DFT results

crystal  space group  theory  remark  result  experiment
rock-salt YSe  -  anisotropic Eliashberg theory in r2SCAN  -  superconducting transition temperature from anisotropic Eliashberg theory with the r2SCAN functional 6.8 K  superconducting temperature = 2.5 K (NaCl type)
orthorhombic Ba4AlIr2O10  Cmc21, orthorhombic  r²SCAN  -  number of electrons in occupied 2p states per O atom 5.1; band center ε_2p − E_VBM of occupied O states -3.39 eV  -
monoclinic Cu2B2SeS3  C2, monoclinic  r²SCAN  -  bulk elastic modulus 116 GPa  -
Rb4Ce3NpTe8  R-3m  r2SCAN+rVV10  -  magnetization M 0.44 μB per atom  -
Li3Pu2Br8  P-1  r2SCAN+rVV10  -  E_hull 51 meV per atom; E_coh per atom 3.65 eV per atom; calculated density 5.23 g cm⁻³; E_form (SOC) -1.752 eV per atom  -
In2AlP2As  P3m1  DFT-LDA  doubtful: it includes the strain energy of another functional's geometry  formation energy from the elements -0.30 eV per atom  -
La6IrO12  R-3  r²SCAN  -  elastic constant C11 199 GPa; elastic constant C12 104 GPa; elastic constant C13 88.8 GPa; elastic constant C33 207 GPa; elastic constant C44 53.0 GPa; elastic constant C14 0.9 GPa  -
monoclinic Rb3ErSc2S6  C2/m, monoclinic  r2SCAN+rVV10  -  average Bader volume of Rb 26.1 Å^3; average Bader volume of Er 14.8 Å^3; average Bader volume of Sc 10.4 Å^3; average Bader volume of S 30.6 Å^3  -
cubic In2Sn2O7  Fd-3m, cubic  r2SCAN + spin-orbit coupling  The undoped crystal's own electrons and holes change the coefficient by 10 μV/K or more up to 10¹⁸ per cm³ at 900 K, and the second set's often at heavier doping and lower temperature too. Those values hang on the gap, and on giving electrons and holes the same relaxation time. r2SCAN usually makes a gap too narrow. HSE06 gives these bands a gap of 1.96 eV  intrinsic Seebeck coefficient at 600 K with DOS scattering -872 μV/K; intrinsic Seebeck coefficient at 900 K with DOS scattering -565 μV/K  -
orthorhombic C4H6CuO5  Pmn21, orthorhombic  r2SCAN+rVV10 and HSE06  signs depend on the cell's orientation  piezoelectric polarisation per unit strain, e15 0.16 C/m²; piezoelectric polarisation per unit strain, e24 0.04 C/m²; piezoelectric polarisation per unit strain, e31 0.23 C/m²; piezoelectric polarisation per unit strain, e32 0.00 C/m²; piezoelectric polarisation per unit strain, e33 0.12 C/m²  -
monoclinic Bi3SbS6  P21/m, monoclinic  r2SCAN+rVV10  -  E_hull 32 meV per atom; E_coh per atom 3.28 eV per atom; calculated density 6.02 g cm⁻³; E_form (SOC) -0.289 eV per atom  -
tetragonal Cs3SnCl7  P4/mbm, tetragonal  r2SCAN+rVV10  -  E_hull 41 meV per atom; E_coh per atom 3.29 eV per atom; calculated density 3.50 g cm⁻³; E_form (SOC) -1.923 eV per atom  -